DFT results

| crystal | space group | theory | remark | result |
|---|---|---|---|---|
| RbSi6C6H12I | P21/m, no. 11 | r²SCAN | - | net magnetic moment 0.00 μB/formula unit |
| Ca2PdAuN | P4/mmm, no. 123 | r²SCAN | - | total magnetic moment 0.00 μB per formula unit |
| BaSiTeO6 | P312 | HSE | - | net moment 0.00 μB/formula unit |
| ZnAl2S4 (zinc thioaluminate) | Pc, no. 7 | r²SCAN+rVV10 | - | magnetic moment 0.00 μB per formula unit |
| V2Co5GaB2 | P4/mbm | r²SCAN | - | total magnetic moment 4.24 μB/formula unit |
| Rh3Zn2Al | Cmmm, no. 65 | r²SCAN | - | net magnetic moment 0.00 μB per formula unit |
| V6CoCu | P-6m2, no. 187 | GGA-PBE | another spin order may be lower | magnetic moment 0.88 μB/formula unit |
| ZrV2H3 | Cc, no. 9 | r²SCAN | - | total magnetic moment 0.00 μB per formula unit |
| Bi2Ir2O7 (bismuth iridate) | P21, no. 4 | r²SCAN | - | total spin moment 0.00 μB/formula unit |
| Na2LiTaO4 | C2/c, no. 15 | GGA-PBE | - | total magnetic moment 0.00 μB per formula unit |
| Fe5O7 | C2/m, no. 12 | r²SCAN | - | magnetic moment 0.00 μB/formula unit |
| Ni6Ge2C | P-62m, no. 189 | r²SCAN | - | net moment 0.00 μB/formula unit |
| K3ZnAlO4 | I222, no. 23 | r²SCAN | - | total spin moment per formula unit 0.00 μB |
| TiNbO4 | C2/m, no. 12 | r²SCAN+U | - | total magnetic moment 0.00 μB/formula unit |
| LaLu2Rh | P4/mmm, no. 123 | r²SCAN | - | net magnetic moment 0.00 μB per formula unit |
| AuInMoS4 | P-4m2, no. 115 | r²SCAN+rVV10 | - | net magnetic moment 0.00 μB per formula unit |